With r2SCAN+rVV10, we obtain for C16H12F3NO4 (space group P-1, triclinic) an electron mass (along c) of 2.4 m_e and an electron mass (at 14° from a) of 4.6 m_e.
Calculations on Cl8Rb3Tl4 (space group C2/m, monoclinic) with HSE06 yield a theoretical least direct gap of 1.02 eV and a theoretical band gap with spin-orbit coupling of 0.95 eV.